NbN (10-10) (P-6m2) on NbTe4 (110) (P4/mcc), lattice match 2 | r2SCAN+rVV10 | work per unit area to separate the interface into two free surfaces 0.309 J/m^2 | shortest interatomic distance across the interface 3.14 Å | Φ(NbN) − Φ(NbTe4) 1.47 eV
P21 HfZrO4(001) [ferroelectric hafnia (100)] on R-3c RhF3(01-12) | r2SCAN+rVV10 | work per unit area to separate the interface into two free surfaces 2.39 J/m^2 | shortest interatomic distance across the interface 2.00 Å | interface dipole (ID) -0.74 eV
Si3Ge (112) (P-4m2) [diamond structure (110)] on Dy2O3 (110) (Ia-3) | r2SCAN+rVV10 | work per unit area to separate the interface into two free surfaces 1.94 J/m^2 | shortest interatomic distance across the interface 1.68 Å | interface dipole (ID) 2.69 eV
MoTe2 (001) (P2_1/m) on GeO2 (100) (P4_2/mnm) | r2SCAN+rVV10 (remark: this method failed a lab check: work of separation) | work per unit area to separate the interface into two free surfaces 0.27 J/m^2
AlP (110) (F-43m) on BaSiN2 (010) (Cmce) | r2SCAN+rVV10 | work per unit area to separate the interface into two free surfaces 0.47 J/m^2 | shortest interatomic distance across the interface 3.53 Å | interface dipole (ID) 2.62 eV
Ti2Se (010) (Pnnm) on ZrSiO4 (100) (I4_1/amd) | r2SCAN+rVV10 (remark: this method failed a lab check: work of separation) | work per unit area to separate the interface into two free surfaces 1.40 J/m^2
TiAl (101) (P4/mmm) on MoS2 (0001) (P6_3/mmc) | r2SCAN+rVV10 (remark: this method failed a lab check: work of separation) | work per unit area to separate the interface into two free surfaces 1.24 J/m^2
Th (100) (Fm-3m) on C (100) (Fd-3m) | r2SCAN+rVV10 (remark: this method failed a lab check: work of separation) | work per unit area to separate the interface into two free surfaces 4.66 J/m^2
Ni3P (100) (I-4) on SrTiN2 (001) (P4/nmm) | r2SCAN+rVV10 (remark: this method failed a lab check: work of separation) | work per unit area to separate the interface into two free surfaces 1.91 J/m^2
Fm-3m CaSe(100) on I-42d CuAlTe2(110), fit 2 | r2SCAN+rVV10 | work per unit area to separate the interface into two free surfaces 0.458 J/m^2 | shortest interatomic distance across the interface 2.54 Å | interface dipole (ID) -1.68 eV
Ti2GaN (0001) (P6_3/mmc) on ErAs (100) (Fm-3m) | r2SCAN+rVV10 | work per unit area to separate the interface into two free surfaces 2.61 J/m^2 | shortest interatomic distance across the interface 2.57 Å | Φ(Ti2GaN) − Φ(ErAs) 0.77 eV
Ti2AlC (0001) (P6_3/mmc) on NiAs (10-11) (P6_3/mmc) | r2SCAN+rVV10 | work per unit area to separate the interface into two free surfaces 4.49 J/m^2 | shortest interatomic distance across the interface 2.46 Å | Φ(Ti2AlC) − Φ(NiAs) -0.24 eV
CaF2 (111) (Fm-3m) on MoS2 (0001) (P6_3/mmc) | r2SCAN+rVV10 | work per unit area to separate the interface into two free surfaces 0.248 J/m^2 | shortest interatomic distance across the interface 3.01 Å | interface dipole (ID) 0.133 eV
Si2CN4 (100) (Aea2) on SiO2 (01-11) (P3_221) | r2SCAN+rVV10 | work per unit area to separate the interface into two free surfaces 2.50 J/m^2 | shortest interatomic distance across the interface 1.61 Å | interface dipole (ID) 0.469 eV
C (0001) (P6_3/mmc) on Ti2O3 (0001) (R-3c) | r2SCAN+rVV10 | work per unit area to separate the interface into two free surfaces 1.11 J/m^2 | shortest interatomic distance across the interface 2.24 Å | Φ(C) − Φ(Ti2O3) 0.769 eV
KTbS2 (10-14) (R-3m) on BaGeF6 (01-12) (R-3m), lattice match 2 | r2SCAN+rVV10 | work per unit area to separate the interface into two free surfaces 0.446 J/m^2 | shortest interatomic distance across the interface 2.31 Å | interface dipole (ID) -0.123 eV